FeCrF6 [P21/c] by r²SCAN+U -> density ρ 3.69 g/cm³, energy relative to competing phases 6 meV/atom
KPb2SbTe4 [P63/mmc] by r²SCAN+rVV10 -> density ρ 6.43 g/cm³, energy relative to competing phases 5 meV/atom, cohesive energy (E_coh) 3.04 eV per atom
chalcopyrite BeSiN2 [I-42d] by r²SCAN+rVV10 -> density ρ 3.26 g/cm³, energy relative to competing phases -148 meV/atom, cohesive energy (E_coh) 6.03 eV per atom; vs observed: BeSiN2 (wurtzite, P63mc): density 3.24 g/cm³ (X-ray density)
TbNi2As2 [P4/nmm] by DFT (r2SCAN) -> density ρ 8.92 g/cm³, energy relative to competing phases 28 meV/atom, density of states at the Fermi energy 0.34 per eV per atom
InGaO3 [P63/mmc] by DFT (PBE) -> density ρ 6.45 g/cm³, energy relative to competing phases 2 meV/atom, cohesive energy (E_coh) 4.55 eV per atom
Cs2AgF5 [P4/mmm] by DFT (r2SCAN) -> density ρ 4.29 g/cm³, cohesive energy (E_coh) 3.26 eV per atom
NaAgPO4 [Pccm] by DFT (r2SCAN) -> density ρ 3.64 g/cm³, cohesive energy (E_coh) 4.40 eV per atom
Sr2GaGeN [P21/m] by DFT (r2SCAN) -> density ρ 4.72 g/cm³, energy relative to competing phases -57 meV/atom, cohesive energy (E_coh) 3.83 eV per atom
Zr2Te3I [P2/m] by r²SCAN+rVV10 -> density ρ 6.12 g/cm³, energy relative to competing phases 40 meV/atom, cohesive energy (E_coh) 4.53 eV per atom, density of states at the Fermi energy 0.44 per eV per atom
PaF5 [P4/nbm] by r²SCAN+rVV10 -> density ρ 7.64 g/cm³, energy relative to competing phases -191 meV/atom, cohesive energy (E_coh) 5.88 eV per atom; vs observed: PaF5 (tetragonal, I-42d): density 6.28 g/cm³
Sr3CdO4 [Pm-3m] by DFT (r2SCAN) -> density ρ 5.65 g/cm³, energy relative to competing phases 39 meV/atom, cohesive energy (E_coh) 4.74 eV per atom
WOSF [C2] by r²SCAN+rVV10 -> density ρ 6.38 g/cm³, energy relative to competing phases 79 meV/atom, cohesive energy (E_coh) 5.72 eV per atom